Calculated properties

## As2 C1 Ca2 Ru2 in C2/m
r2SCAN results
400–700 nm absorption cross section per volume of a sphere in water in the small-particle limit: 16 μm²/μm³
700–1350 nm absorption cross section per volume of a sphere in water in the small-particle limit: 7.5 μm²/μm³

## Fe1 O6 V2 in C2/m
r2SCAN+U results
mean atomic volume: 11.3 Å3/atom

## Cu4 Ga3 Ge1 La2 in P-4m2
r2SCAN results
hyperbolic window width: 0.00 eV
interband ε2 averaged over 800–2500 nm: 33

## Rb2KFeF6 in Fm-3m, (111) surface, ending in half a plane of K over Rb
r2SCAN+U results
E − E_VBM of occupied surface states: 0.10 eV
directionally averaged tensile surface stress: 0.5 N/m

## ScCoxPt1−xSi (x = 0.5) in Pnma, configurationally random alloy
r2SCAN results
mean atomic volume: 15.6 Å3/atom

## B1 Se1 in R-3m, 600 K
r2SCAN+rVV10 results
percentage ratio of third-order to harmonic forces under classical thermal sampling: 17
four-phonon percentage of the total scattering rate of heat-carrying phonons: 11
Wigner coherence term as a percentage of total κL: 0.00

## C12H21N2NaS in P-1
r2SCAN+rVV10 shifted to the HSE06 gap results
long-wavelength limit of the optical refractive index n∞: 1.72
high-frequency dielectric constant: 2.94
real refractive index (589 nm): 1.76
optical birefringence (λ → ∞): 0.252
optical anisotropy Δn (589 nm): 0.303
Abbe no.: 21

## Al2 Co1 Sc6 in P-62m
r2SCAN results
total magnetic moment per atom: 0.31 Bohr magnetons per atom

## Sr7Pd4O15 in Pc
r2SCAN results
n-type DOS effective mass: 6.0 m_e
Nc at 300 K: 3.6e+20 per cm³
splitting between the lowest and second-lowest conduction bands: 0.00 eV
hole effective mass mp*: 7.8 m_e
mdh*: 8.1 m_e
effective density of states at the valence band edge at 300 K: 5.7e+20 per cm³

## IrW on amorphous HfO2
r2SCAN with HSE06 band edges results
remark: a learned potential made the glass; doubtful
p-type barrier height: 3.621 eV

## Al1 Sb3 Sr3(1 0 0) surface in Cmce, terminated by 2 Sr, with 2 Sb beneath, from the bulk band edges
HSE06 results
E_vac − E_CBM: 2.84 eV

## F6 Mg1 Na1 Tl1 in P42nm
r2SCAN shifted to the HSE06 gap results
long-wavelength limit of the optical refractive index n∞: 1.48
high-frequency dielectric constant: 2.20
real refractive index (589 nm): 1.50
optical birefringence (λ → ∞): 0.034
optical anisotropy Δn (589 nm): 0.036
Abbe no.: 50